Computed values

[r2SCAN] CuInTi₄Se₈ (space group R3m, rhombohedral): ΔE_hull = 12 meV/atom, cohesive energy = 4.36 eV atom⁻¹, calculated density = 5.34 g cm⁻³
[r2SCAN] SrAg₂F₈ (space group I422, tetragonal): formation enthalpy = -2.0 eV atom⁻¹
[r2SCAN] ZrSnO₄ (space group I4₁/a, tetragonal): ΔE_hull = 82 meV/atom, cohesive energy = 6.11 eV atom⁻¹, calculated density = 6.62 g cm⁻³, ΔEf with SOC = -2.720 eV atom⁻¹
[r²SCAN+rVV10 with HSE06 band edges] HgCdTe₂ (space group P4̄m2, tetragonal), interstitial Cd, growth conditions most conducive to defect formation (remark: further charges may be stable): defect formation energy at mid-gap = 0.79 eV
[r2SCAN] B₂₆Cr₉Fe₆₅ metallic glass (remark: a learned potential made the glass; this method failed its lab check): phonon contribution to the thermal conductivity at 300 K = 0.90 W m⁻¹ K⁻¹
[HSE06] SrCoO2F (space group P21/m): theoretical Eg (direct) = 3.43 eV, calculated density = 4.50 g cm⁻³
[HSE06] Mg₂CdSe₃ (space group Cc, monoclinic): theoretical Eg (direct) = 2.83 eV, calculated density = 4.05 g cm⁻³, ΔE vs. competing phases = 5 meV/atom
[r2SCAN] Y₅Al₃C₄(100) slab (space group P4/mbm, tetragonal), outermost layer Y, subsurface Al: direction-averaged surface stress (tensile positive) = 1.1 N/m
[r2SCAN] Sc5Si2Sb2 (space group Cmce): magnetic moment per atom = 0.0 Bohr magnetons per atom
[r2SCAN] Ti₄AuC₂Sb (space group P6̄m2, hexagonal): 3d-projected local density of states at the Fermi level per eV per titanium atom = 0.83, 5d-projected local density of states at the Fermi level per eV per gold atom = 0.11, 2p-projected local density of states at the Fermi level per eV per carbon atom = 0.075, 5s-projected local density of states at the Fermi level per eV per antimony atom = 0.013, 5p-projected local density of states at the Fermi level per eV per antimony atom = 0.20
[r2SCAN] La₃Pd₂Cu (space group P2₁/m, monoclinic): μ0M = 0.020 T, spin polarization at the Fermi level = 9 %
[r²SCAN+rVV10] film of hexagonal TaS₂(0001) on rhombohedral La₄Ti₃O₁₂(0001) (remark: this method failed a lab check: work of separation): separation work = 0.567 J m⁻²
[r2SCAN] Ca₂Pd₄Sn₃Sb (space group P4̄m2, tetragonal): Pd–Sn nearest-neighbor distance = 2.61 Å, Pd–Sb nearest-neighbor distance = 2.70 Å, Ca–Pd nearest-neighbor distance = 3.47 Å
[r2SCAN] Th₂PtP₂ (space group P6₃/mmc, hexagonal): plasma energy = 2.18 eV, Fermi-surface rms average of vF = 4.47 ×10⁵ m/s, ρλ = 49.2 ×10⁻¹⁶ Ω m², plasma frequency along the direction where it is lowest = 1.87 eV, Drude plasma energy (maximum over directions) = 2.31 eV, best-axis ρλ = 44.0 ×10⁻¹⁶ Ω m²
[HSE06 + SOC] Ta₃S₅ (space group P1, triclinic), p-type transport: maximum PF/τ at 300 K = 3.4 ×10¹⁰ W/(m K² s), maximum PF/τ at 600 K = 10 ×10¹⁰ W/(m K² s), maximum PF/τ at 900 K = 18 ×10¹⁰ W/(m K² s)
[HSE06] antiperovskite Ca₃SnO (space group Pm3̄m, cubic), biaxially strained by +0.75% in the (110) plane: theoretical band gap = 0.4 eV
[r2SCAN] In₂Sn₃Si₂ (space group P1, triclinic): calculated density = 5.35 g cm⁻³, ΔE vs. competing phases = 83 meV/atom, cohesive energy = 3.33 eV atom⁻¹, DOS at the Fermi level = 0.21 per eV per atom
[r2SCAN] LaBO₃ (space group Ama2, orthorhombic): ΔE_hull = 82 meV/atom, cohesive energy = 6.99 eV atom⁻¹, calculated density = 4.76 g cm⁻³ [observed: LaBO3 (high-temperature monoclinic, P21/m): density = 5.12 g/cm³ (X-ray density)]
[PET-OMat-S (machine-learned potential)] TiZr₂MoN₄ (space group P3m1, trigonal): elastic tensor component C44 = 109.7 GPa, Poisson's ratio from the Hill-averaged bulk and shear moduli = 0.276, polycrystalline longitudinal sound velocity = 7.736 km/s, transverse acoustic velocity vT in polycrystalline form = 4.306 km/s, θD^el = 637.9 K
[r²SCAN+D3(BJ)] 1T-SnS₂, B-for-Sn substitution, 1 in every 9 substituted: total magnetic moment per cell = 1 Bohr magnetons, largest on-site spin moment = 0.261 Bohr magnetons
[r2SCAN] Sc₄RhZnGa₂ (space group R3̄m, rhombohedral): Ga-site Vzz = 0.62 ×10²¹ V/m², ηQ(Ga) = 0.00, Ga quadrupolar coupling magnitude = 2.58 MHz, highest pure quadrupole resonance frequency of gallium = 1.29 MHz
[r²SCAN+rVV10] CsRb2As2 (space group C2/m): formation enthalpy = -0.5 eV atom⁻¹
[PBEsol] RbICl₂ (space group P6₃/mmc, hexagonal): theoretical band gap = 2.2 eV
[r²SCAN+rVV10 with HSE06 band edges] tetragonal FeF₂(101) grown on grossite CaAl₄O₇(100): VBO (FeF₂ − CaAl₄O₇) = 2.22 eV, CBO (FeF₂ − CaAl₄O₇) = 0.05 eV
[HSE06+BSE] post-aragonite CaCO3 (space group Pmmn), at 6 GPa: binding energy Eb of the lowest-energy direct exciton = 1.735 eV, optical gap (lowest bright exciton) = 5.816 eV, refractive index at 589 nm including excitonic effects = 1.862 [observed: CaCO3 (calcite) at ambient pressure: refractive index = 1.658 (at 589 nm, one index of a birefringent crystal)]
[r²SCAN+rVV10] KCuHfTeSe2 (space group P21/m): Fermi-level DOS including spin-orbit effects = 0.07 per eV per atom
[r²SCAN+rVV10 with HSE06 band edges] HgCdTeSe (space group R3m, rhombohedral), Te monovacancy (remark: further charges may be stable): (2+/0) CTL above the VBM = 0.08 eV, (2+/0) CTL below the CBM = 0.32 eV
[LC-ωPBE] BaSrAgBi (space group F4̄3m, cubic): theoretical direct band gap = 3.503 eV
[r²SCAN+rVV10 with HSE06 band edges] Td-WTe₂(001) on a trigonal MgI₂(0001) substrate (remark: this method failed a lab check: a barrier's change between two metals on one substrate): Schottky barrier Φn = 2.09 eV, Schottky barrier Φp = 2.05 eV
[HSE06] UIBr₃ (space group C2/m, monoclinic): theoretical Eg (direct) = 2.55 eV
[r2SCAN] LaPdF7 (space group P21/c): ⟨q_Bader⟩(La) = 2.44 e, ⟨q_Bader⟩(Pd) = 1.96 e, ⟨q_Bader⟩(F) = -0.63 e
[r2SCAN] Sc₄CS₃ (space group Cmmm, orthorhombic): elastic modulus c11 = 214 GPa, elastic modulus c12 = 54.2 GPa, elastic modulus c13 = 79.0 GPa, elastic modulus c22 = 241 GPa, elastic modulus c23 = 40.7 GPa, elastic modulus c33 = 234 GPa